Simulation summary

crystal  space group  theory  result  measured
Na2H2P2O7·6H2O  C2/c  HSE06+D3  calculated least direct gap 7.29 eV; density 1.95 g/cm³; energy above competing phases 12 meV/atom  density 1.85 g/cm³
CrRbTe$_{2}$  R3m  r²SCAN+rVV10 shifted to the HSE06 gap  refractive index at long wavelengths 2.97; electronic permittivity 8.81; refractive index at 589 nm 3.21; birefringence at long wavelengths 0.390; birefringence at 589 nm 0.313; onset of direct absorption at 1 per μm 1.50 eV  -
Ba$_{2}$P$_{2}$Zn  Cmc2$_{1}$  r²SCAN+rVV10  elastic constant (C11) 99.2 GPa; elastic constant (C12) 26.6 GPa; elastic constant (C13) 20.8 GPa; elastic constant (C22) 54.9 GPa; elastic constant (C23) 32.9 GPa; elastic constant (C33) 51.8 GPa  -
Fe2VTe3  P21/m  r²SCAN+rVV10  mean Bader charge (Fe) 0.39 e; mean Bader charge (V) 1.07 e; mean Bader charge (Te) -0.62 e  -